| Compound | Symmetry | System | Theory | Result |
|---|---|---|---|---|
| AuGeP | C2 | (100) surface plane, P-terminated, with Ge beneath | r²SCAN | tensile surface stress averaged over directions 0.0 N/m |
| MgYPt₂ | Fm3̄m | - | PET-MAD-S 1.6 (machine-learned potential) | lowest optical phonon at the zone centre (negative if imaginary) 62.47 cm⁻¹ |